DFT results

| Compound | Symmetry | Functional | Highest polar longitudinal frequency [cm-1] | experiment |
|---|---|---|---|---|
| Ag₂ZnGeS₄ | #31 | DFT (r2SCAN) | 408 | - |
| CaMg₂WO₆ | #146 | DFT (r2SCAN) | 804 | - |
| Li₆ZnO₄ | #137 | DFT (r2SCAN) | 741 | - |
| Ba₅SeS₄ | #71 | r²SCAN and r²SCAN+rVV10 | 251 | - |
| Ag2BeSiS4 | I-4 | DFT (r2SCAN) | 569 | - |
| double perovskite Ca₂FeReO₆ | - | PBEsol+U | 678 | - |
| CaF₂ | #136 | DFT (r2SCAN) | 504 | CaF2 (fluorite, Fm-3m): zone-centre LO phonon = 472 cm⁻¹ (80 K) |
| TlCl | #63 | r²SCAN and r²SCAN+rVV10 | 179 | TlCl (Pm-3m): zone-centre LO phonon = 158 cm⁻¹ (infrared reflectivity oscillator fit) |